Crystal  Symmetry  Functional  Result
GaLuO3  Cm  MACE-MPA-0 (machine-learned potential)  cell volume V 252.7 Å³; number of atoms in the cell 20
GaAl3As2PSb  Pm  DFT (PBEsol)  cell volume V 189.3 Å³; number of atoms in the cell 8
Sr2Ni5Ge3  R-3m  DFT (r2SCAN)  cell volume V (hexagonal axes, Z = 3) 526.8 Å³
Y2Pt2In  P4/mbm  DFT (r2SCAN)  cell volume V 219.7 Å³; number of atoms in the cell 10
Ga5Sb2As3  I-4m2  DFT (PBE)  cell volume V 534.6 Å³; number of formula units Z 2
C14 Laves phase NbFe2  P6_3/mmc  r2SCAN+D3  cell volume V (Z = 4) 162.1 Å³
PbGeAs2O8  C2/m  DFT (PBEsol)  cell volume V (Z = 2) 320.6 Å³
palladium diantimonide  Fm-3m  hybrid DFT (HSE06)  cell volume V 283.6 Å³; number of atoms in the cell 12; volume per atom 23.64 Å³